Simulation summary

Task: estimate the GGA-PBEsol result for ZnTe (space group P63/mmc, hexagonal).
Answer: unit-cell volume (Z = 2) 91.38 Å³

Task: estimate the r²SCAN result for InLiC (space group P63/mmc, hexagonal).
Answer: unit-cell volume 91.16 Å³ and number of atoms in the cell 6

Task: estimate the HSE06 result for CaMg3Hf4Co6 (space group Pm).
Answer: unit-cell volume 228.7 Å³ and number of atoms in the cell 14

Task: estimate the r²SCAN result for SnLaNaO4 (space group P4/nmm, tetragonal).
Answer: unit-cell volume 203.9 Å³ and number of formula units Z 2